| formula | space group | functional | remark | result |
|---|---|---|---|---|
| GeHfSe | P4/nmm, no. 129 | r²SCAN + SOC | The undoped crystal's own electrons and holes change the coefficient by 10 μV/K or more up to 10²⁰ per cm³ at 300 K, up to 10²¹ at 600 K and up to 10²¹ at 900 K, and the second set's often at heavier doping and lower temperature too. Those values hang on the overlap, and on giving electrons and holes the same relaxation time. r2SCAN can close a real gap. HSE06 gives these bands no gap | σ/τ at zero doping and T = 300 K 82 ×10¹⁸ per Ω m s; σ/τ at zero doping and T = 600 K 130 ×10¹⁸ per Ω m s; σ/τ at zero doping and T = 900 K 170 ×10¹⁸ per Ω m s |
| CoNi2PdN | P4/mmm | r²SCAN | - | interband contribution to ε_2 at 0.5 eV 62; interband contribution to ε_2 at 0.75 eV 41; interband contribution to ε_2 at 1 eV 29; interband contribution to ε_2 at 1.25 eV 25; interband contribution to ε_2 at 1.5 eV 26; interband contribution to ε_2 at 2 eV 16 |